Calculated properties

We ran r2SCAN on Al1 Ir1 Rh1 Zr1 (F4̄3m) and found that its E above hull is 66 meV per atom, its crystal binding energy relative to isolated atoms is 6.46 eV atom⁻¹, its electronic density of states at the Fermi level N(EF) is 0.65 per eV per atom, its bare linear specific-heat coefficient γb is 6.16 mJ/(mol K²), its density ρ is 10.89 g/cc and its DFT+SOC formation energy is -0.992 eV atom⁻¹.
We ran r2SCAN on Mg2 Ni1 Sc2 (I4/mmm) and found that its E above hull is 0.0 meV per atom, its crystal binding energy relative to isolated atoms is 3.45 eV atom⁻¹, its electronic density of states at the Fermi level N(EF) is 0.46 per eV per atom, its bare linear specific-heat coefficient γb is 5.45 mJ/(mol K²) and its density ρ is 3.26 g/cc.
We ran r2SCAN on C18 Mn13 Tm10 (I4̄3m) and found that its E above hull is 0.0 meV per atom, its electronic density of states at the Fermi level N(EF) is 0.28 per eV per atom, its bare linear specific-heat coefficient γb is 26.7 mJ/(mol K²), its density ρ is 8.62 g/cc and its total magnetic moment without the 4f contribution is 0.00 μB per formula unit.
When Cr2 Hf1 (Fd3̄m) is calculated with r2SCAN, the E above hull is 85 meV per atom, the crystal binding energy relative to isolated atoms is 4.36 eV atom⁻¹, the electronic density of states at the Fermi level N(EF) is 0.43 per eV per atom, the bare linear specific-heat coefficient γb is 3.06 mJ/(mol K²), the density ρ is 9.96 g/cc and the DFT+SOC formation energy is 0.081 eV atom⁻¹. In the lab, Cr2 Hf1 (C14, P63/mmc) shows a density of 10.2 g/cm³.
When Ti4GeC2 (Cmcm) is calculated with r2SCAN, the E above hull is 32 meV per atom, the crystal binding energy relative to isolated atoms is 6.29 eV atom⁻¹, the electronic density of states at the Fermi level N(EF) is 0.44 per eV per atom, the bare linear specific-heat coefficient γb is 7.35 mJ/(mol K²) and the density ρ is 5.30 g/cc.
We ran r2SCAN on Ag1 Sc1 Zn10 (Pmmm) and found that its E above hull is 80 meV per atom, its crystal binding energy relative to isolated atoms is 1.90 eV atom⁻¹, its electronic density of states at the Fermi level N(EF) is 0.33 per eV per atom, its bare linear specific-heat coefficient γb is 9.5 mJ/(mol K²) and its density ρ is 7.14 g/cc.
We ran r2SCAN on B3 C1 Co12 Fe4 Y4 (P6̄m2) and found that its E above hull is 106 meV per atom, its crystal binding energy relative to isolated atoms is 5.13 eV atom⁻¹, its electronic density of states at the Fermi level N(EF) is 0.81 per eV per atom, its bare linear specific-heat coefficient γb is 46.1 mJ/(mol K²) and its density ρ is 7.38 g/cc.
When Ir1 La1 (P6₃/mmc) is calculated with r2SCAN, the E above hull is 0.0 meV per atom, the crystal binding energy relative to isolated atoms is 6.33 eV atom⁻¹, the electronic density of states at the Fermi level N(EF) is 0.35 per eV per atom, the bare linear specific-heat coefficient γb is 1.68 mJ/(mol K²), the density ρ is 10.96 g/cc and the DFT+SOC formation energy is -0.756 eV atom⁻¹.